{"compound": "rhombohedral NaReSiO6", "space_group": "#148", "method": "r²SCAN", "net magnetic moment [μB/formula unit]": 0.00}
{"compound": "ScGa3Al2", "space_group": "P-3m1", "method": "r²SCAN", "net magnetic moment [μB per formula unit]": 0.00}
{"compound": "hexagonal SnTaSe2", "space_group": "#194", "method": "rev-vdW-DF2", "net magnetic moment [μB/formula unit]": 0.00}
{"compound": "trigonal VTeSe", "space_group": "#156", "method": "PBE+D3(BJ)", "magnetic moment [μB per formula unit]": 0.77}
{"compound": "tetragonal Zr5Ga2Al", "space_group": "#140", "method": "r²SCAN", "magnetic moment per formula unit [μB]": 3.83}
{"compound": "Fe3PtN", "space_group": "Pm-3m", "method": "TPSS", "total spin moment per formula unit [μB]": 8.21}
{"compound": "rhombohedral TiZr2CrN4", "space_group": "#160", "method": "PBEsol", "remark": "another spin order may be lower", "total magnetic moment [μB/formula unit]": 1.88}
{"compound": "orthorhombic CaMnO2", "space_group": "#59", "method": "r2SCAN+U", "total spin moment per formula unit [μB]": 0.00}
{"compound": "rhombohedral TaNS", "space_group": "#166", "method": "r²SCAN", "magnetic moment [μB/formula unit]": 0.00}
{"compound": "tetragonal V2CrIr9", "space_group": "#123", "method": "optB88-vdW", "net moment per formula unit [μB]": 1.37}
{"compound": "2H-LiTaSe2", "method": "r2SCAN+rVV10", "total magnetic moment [μB per formula unit]": 0.00}
{"compound": "Lu2Zr2N", "space_group": "P-3m1", "method": "r²SCAN", "total magnetic moment [μB per formula unit]": 1.07}